compound & space group & theory & result \\
\hline
FeAlF$_6$ & R$\bar{3}$ & r2SCAN+U & calculated volume deformation potential of the minimum direct band gap 1.01 eV; logarithmic derivative of the magnetic moment with respect to volume 0.00; bulk modulus −V(∂P/∂V) 29.1 GPa \\
Ba$_3$Hf$_2$O$_7$ & I4/mmm & r2SCAN & calculated volume deformation potential of the minimum direct band gap -0.47 eV; bulk modulus −V(∂P/∂V) 134 GPa \\
KMnAs & P4/nmm & r2SCAN+rVV10 & calculated volume deformation potential of the minimum direct band gap -2.55 eV; logarithmic derivative of the magnetic moment with respect to volume 0.20; bulk modulus −V(∂P/∂V) 32.3 GPa \\
LiLa$_5$Te$_8$ & I$\bar{4}$ & r2SCAN+rVV10 & calculated volume deformation potential of the minimum direct band gap 1.43 eV; bulk modulus −V(∂P/∂V) 49.1 GPa \\
CuZn$_2$GaTe$_4$ & I$\bar{4}$2m & r2SCAN+rVV10 & calculated volume deformation potential of the minimum direct band gap -4.65 eV; bulk modulus −V(∂P/∂V) 54.9 GPa \\
Mg3Ta2O8 & Cmce & r2SCAN & calculated volume deformation potential of the minimum direct band gap -3.98 eV; bulk modulus −V(∂P/∂V) 112 GPa \\
BaCr$_2$S$_4$ & Pmmn & r2SCAN & calculated volume deformation potential of the minimum direct band gap 0.03 eV; logarithmic derivative of the magnetic moment with respect to volume 0.34; bulk modulus −V(∂P/∂V) 61.9 GPa \\
PtGeS$_4$ & C2/m & r2SCAN+rVV10 & calculated volume deformation potential of the minimum direct band gap 1.99 eV; bulk modulus −V(∂P/∂V) 32.0 GPa \\
CaSn$_2$P$_2$ & P6$_3$/mmc & r2SCAN+rVV10 & calculated volume deformation potential of the minimum direct band gap 1.49 eV; bulk modulus −V(∂P/∂V) 19.9 GPa \\